Compound; Symmetry; System; Functional; Remark; Result
Mg₂Cd₃S₃Se₂; Imm2, orthorhombic; +0.5% [001] uniaxial strain; MACE-MPA-0 (machine-learned potential); -; "energy relative to the unstrained structure 0.049 meV/atom; uniaxial stress (+ tensile, − compressive) 0.117 GPa"
PtI2Br; C2/c; +2% biaxial strain in the (001) plane; DFT-PBEsol; -; "energy relative to the unstrained structure 1.784 meV/atom; mean in-plane normal stress in the tension-positive convention 0.483 GPa"
As₄Se₃; R3̄m, rhombohedral; +0.75% [11̄00] uniaxial strain; r2SCAN+D3(BJ); -; "energy relative to the unstrained structure 0.334 meV/atom; uniaxial stress (+ tensile, − compressive) 0.625 GPa"
LaY₅Bi₆; C2/m, monoclinic; uniaxially strained by -2.4% along [100], zero transverse strain; PET-MAD-S 1.6 (machine-learned potential); -; "energy relative to the unstrained structure 4.944 meV/atom; uniaxial stress (+ tensile, − compressive) -2.091 GPa"
SrZnOTe; P6₃mc, hexagonal; (101̄0) biaxial strain, ε_∥ = +1.5%, ε_⊥ = 0; DFT-PBEsol; -; "energy relative to the unstrained structure 3.490 meV/atom; mean in-plane normal stress in the tension-positive convention 1.575 GPa"
MnFeCo₃Ni₃; P4mm, tetragonal; +3.6% (001) biaxial strain; PET-OMat-S (machine-learned potential); -; "energy relative to the unstrained structure 13.60 meV/atom; mean in-plane normal stress in the tension-positive convention 4.872 GPa"
Ge₃C; R3m, rhombohedral; uniaxially strained by -2.25% along [112̄0], zero transverse strain; PET-OMat-S (machine-learned potential); -; "energy relative to the unstrained structure 3.691 meV/atom; uniaxial stress (+ tensile, − compressive) -3.019 GPa"
Ba₂TaSnO₆; P4/mmm, tetragonal; -1.5% [110] uniaxial strain; MACE-MPA-0 (machine-learned potential); -; "energy relative to the unstrained structure 2.000 meV/atom; uniaxial stress (+ tensile, − compressive) -2.854 GPa"
La₂YScO₆; P6̄m2, hexagonal; -2% [0001] uniaxial strain; DFT-PBEsol; -; "energy relative to the unstrained structure 7.812 meV/atom; uniaxial stress (+ tensile, − compressive) -6.378 GPa"
AgCuAsO4; I-4; +4.5% shear strain between [100] and [001]; SevenNet-0 (machine-learned potential); -; "energy relative to the unstrained structure 1.415 meV/atom; τ_shear 0.692 GPa"
Ba₂BiTaO₆; C2/m, monoclinic; +1.5% (010) biaxial strain; DFT (r2SCAN); -; "energy relative to the unstrained structure 4.921 meV/atom; mean in-plane normal stress in the tension-positive convention 3.471 GPa"
cubic Mg₂Si; -; -1.2% [001] uniaxial strain; DFT-PBEsol; -; "energy relative to the unstrained structure 1.077 meV/atom; uniaxial stress (+ tensile, − compressive) -1.357 GPa"
RePd₅; Cmmm, orthorhombic; -1.2% (001) biaxial strain; PET-OMat-S (machine-learned potential); -; "energy relative to the unstrained structure 3.535 meV/atom; mean in-plane normal stress in the tension-positive convention -3.201 GPa"
weberite-type La₃TaO₇; -; uniaxially strained by +1% along [100], zero transverse strain; N12; -; "energy relative to the unstrained structure 0.910 meV/atom; uniaxial stress (+ tensile, − compressive) 2.474 GPa"
ordered Si₀.₂₅Ge₀.₇₅O₂; P4̄, tetragonal; -1.2% (001) biaxial strain; DFT (r2SCAN); -; "energy relative to the unstrained structure 0.502 meV/atom; mean in-plane normal stress in the tension-positive convention -0.429 GPa"
LiO2Br; P42/ncm; -1.2% biaxial strain in the (001) plane; DFT (LDA); doubtful: it relaxed to a cell whose proportions differ from the given one's by over 8%; "energy relative to the unstrained structure 0.891 meV/atom; mean in-plane normal stress in the tension-positive convention -1.028 GPa"
IrPtSn4; P4/mmm; -0.8% biaxial strain in the (001) plane; SG4; -; "energy relative to the unstrained structure 0.783 meV/atom; mean in-plane normal stress in the tension-positive convention -1.085 GPa"
NaAuO₂; Cmcm, orthorhombic; +2% [010] uniaxial strain; PET-OMat-S (machine-learned potential); -; "energy relative to the unstrained structure 1.586 meV/atom; uniaxial stress (+ tensile, − compressive) 1.591 GPa"
SnGe; P-6m2; -0.75% uniaxial strain along [0001]; GFN1-xTB (tight binding); -; "energy relative to the unstrained structure 0.435 meV/atom; uniaxial stress (+ tensile, − compressive) -0.661 GPa"
GaAlNP; P3m1, trigonal; uniaxially strained by -2.25% along [112̄0], zero transverse strain; SOGGA11; -; "energy relative to the unstrained structure 5.008 meV/atom; uniaxial stress (+ tensile, − compressive) -4.654 GPa"
SrIn₅; P6/mmm, hexagonal; sheared by +2.25% between the [112̄0] and [0001] axes; PET-MAD-S 1.6 (machine-learned potential); -; "energy relative to the unstrained structure 0.832 meV/atom; τ_shear 0.409 GPa"
Ba₂HfSTe₂Se; Immm, orthorhombic; +0.8% (010) biaxial strain; DFT-PBEsol; -; "energy relative to the unstrained structure 1.147 meV/atom; mean in-plane normal stress in the tension-positive convention 0.844 GPa"
Mn4FeNi3; Pmmm; -1% uniaxial strain along [010]; SevenNet-0 (machine-learned potential); -; "energy relative to the unstrained structure 0.590 meV/atom; uniaxial stress (+ tensile, − compressive) -1.529 GPa"
HfSiO₄; I4₁/amd, tetragonal; +1% [001] uniaxial strain; DFT (r2SCAN); -; "energy relative to the unstrained structure 1.328 meV/atom; uniaxial stress (+ tensile, − compressive) 3.916 GPa"
NiAg₅In₄; C2/m, monoclinic; (001) biaxial strain, ε_∥ = +2.4%, ε_⊥ = 0; PET-OMat-S (machine-learned potential); -; "energy relative to the unstrained structure 9.471 meV/atom; mean in-plane normal stress in the tension-positive convention 2.771 GPa"
InGa₂Al₃Sb₆; P3m1, trigonal; +1% (112̄0) biaxial strain; DFT-PBEsol; -; "energy relative to the unstrained structure 1.704 meV/atom; mean in-plane normal stress in the tension-positive convention 0.900 GPa"
UFe₃B₂; P6/mmm, hexagonal; +1.5% (0001) biaxial strain; hybrid DFT (HSE06); -; "energy relative to the unstrained structure 9.349 meV/atom; mean in-plane normal stress in the tension-positive convention 9.418 GPa"
Ru₂Al₃; I4/mmm, tetragonal; -3% (110) biaxial strain; PET-MAD-S 1.6 (machine-learned potential); -; "energy relative to the unstrained structure 31.86 meV/atom; mean in-plane normal stress in the tension-positive convention -13.21 GPa"
ThTlInF6; P-6; +3% biaxial strain in the (0001) plane; PET-OMat-S (machine-learned potential); -; "energy relative to the unstrained structure 7.921 meV/atom; mean in-plane normal stress in the tension-positive convention 2.223 GPa"
Ga₂Al₂P₃Sb; R3m, rhombohedral; sheared by +2.25% between the [0001] and [11̄00] axes; MACE-MPA-0 (machine-learned potential); -; "energy relative to the unstrained structure 1.181 meV/atom; τ_shear 0.741 GPa"
WMo₃S₄Te₄; P6̄m2, hexagonal; sheared by +0.75% between the [112̄0] and [11̄00] axes; SevenNet-0+D3(BJ) (machine-learned potential); -; "energy relative to the unstrained structure 0.103 meV/atom; τ_shear 0.212 GPa"
Cu₂CdGeSe₂Te₂; C2, monoclinic; -0.8% (010) biaxial strain; GAM; -; "energy relative to the unstrained structure 0.706 meV/atom; mean in-plane normal stress in the tension-positive convention -0.420 GPa"